Simulation summary

Rh2O3(II)-type Al2O3 by MACE-MPA-0 (machine-learned potential) -> unit-cell volume 170.7 Å³, number of atoms in the cell 20, volume per atom 8.536 Å³
InGaPAs in Pm, #6 by DFT-PBE -> unit-cell volume 300.2 Å³, number of atoms in the cell 12, volume per atom 25.02 Å³
CaSiSe3 in P2_1/c, #14 by r²SCAN+rVV10 -> unit-cell volume 533.4 Å³, number of formula units Z 4, volume per atom 26.67 Å³
intermetallic MnFe3 in C2/m, #12 by MACE-MPA-0 (machine-learned potential) (remark: doubtful) -> unit-cell volume (Z = 2) 85.04 Å³
GeSi3 in P3m1 by DFT-r2SCAN -> unit-cell volume 248.6 Å³, number of formula units Z 3
HfSi5N8 in I-4 by GFN1-xTB (tight binding) -> unit-cell volume (Z = 2) 308.9 Å³
NaBe2P2 (sodium beryllium phosphide) in P-3m1, #164 by DFT-r2SCAN -> unit-cell volume (Z = 1) 78.25 Å³, volume per atom 15.65 Å³
ZnBr2 (zinc bromide) in I4_1/acd, #142 by B3LYP (remark: it relaxed far from the starting structure) -> unit-cell volume 3875 Å³, number of formula units Z 32
Cu2ZnInSe4 (copper zinc indium selenide) in I-42m, #121 by DFT-r2SCAN -> unit-cell volume 367.4 Å³, number of atoms in the cell 16
NaRuO3 (sodium ruthenium oxide) in Pnna, #52 by DFT-r2SCAN -> unit-cell volume (Z = 4) 232.8 Å³
LiIn4Cl5 (lithium indium chloride) in I4/m, #87 by r²SCAN+rVV10 -> unit-cell volume 522.0 Å³, number of formula units Z 2
intermetallic Cr5Rh in P4/mmm, #123 by CHGNet 0.3.0 (machine-learned potential) -> unit-cell volume (Z = 1) 72.96 Å³
zincblende MgSe in F-43m, #216 by SCAN -> unit-cell volume (Z = 4) 208.1 Å³
MgMnRhCu in I-4m2 by DFT-r2SCAN -> unit-cell volume 112.8 Å³, number of formula units Z 2
V6FePt in Amm2 by DFT-r2SCAN -> unit-cell volume 212.5 Å³, number of formula units Z 2, volume per atom 13.28 Å³
LiAlO2 (lithium aluminum oxide) in R3m, #160 by DFT-PBE -> unit-cell volume (hexagonal axes, Z = 3) 108.3 Å³
GdSi (gadolinium silicide) in Pnma, #62 by DFT-r2SCAN -> unit-cell volume (8 atoms) 178.4 Å³
Ba3MgTe4 (barium magnesium telluride) in Pnma, #62 by DFT-r2SCAN -> unit-cell volume 1252 Å³, number of formula units Z 4
intermetallic Cu2In in Fd-3m, #227 by DFT (LDA) -> unit-cell volume (Z = 8) 333.6 Å³
Mo3S3Se2Te in Cm, #8 by r²SCAN+rVV10 -> unit-cell volume 364.9 Å³, number of formula units Z 2, volume per atom 20.27 Å³
K16Mg15AlTe16SCl15 in P1, #1 by r²SCAN+rVV10 -> unit-cell volume 1907 Å³, number of formula units Z 1
Pb2SSe in R-3m, #166 by DFT-PBE -> unit-cell volume (hexagonal axes) 342.6 Å³, number of formula units Z 3, volume per atom 28.55 Å³
Sr5MgIn4 in P4/mmm by DFT-PBEsol -> unit-cell volume (10 atoms) 326.0 Å³, volume per atom 32.60 Å³
ScBi3Se4Te2 in Cm, #8 by MACE-MPA-0+D3(BJ) (machine-learned potential) -> unit-cell volume (20 atoms) 584.4 Å³
intermetallic YAgAu2 in I4/mmm, #139 by BEEF-vdW -> unit-cell volume (Z = 2) 169.7 Å³, volume per atom 21.22 Å³
chromite (FeCr2O4) by DFT (LDA) -> unit-cell volume (56 atoms) 539.8 Å³
intermetallic RuCo2Cu2Al5 in Amm2, #38 by DFT-HSE06 (remark: doubtful) -> unit-cell volume 255.0 Å³, number of formula units Z 2
NiCo3Si4 (nickel cobalt silicide) in R3, #146 by PET-OMAD-S (machine-learned potential) -> unit-cell volume (hexagonal axes, Z = 3) 255.6 Å³
In2GaAlS6 in P-6m2 by PET-OMAD-S (machine-learned potential) -> unit-cell volume (10 atoms) 206.9 Å³
Mg3Tl4Al2 in C2/m by r²SCAN+rVV10 -> unit-cell volume (Z = 2) 418.7 Å³
intermetallic YbMgSn in Pnma, #62 by DFT-r2SCAN -> unit-cell volume (12 atoms) 311.9 Å³, volume per atom 25.99 Å³
ScAlGe (scandium aluminum germanide) in Cmcm, #63 by r²SCAN+rVV10 -> unit-cell volume (12 atoms) 212.9 Å³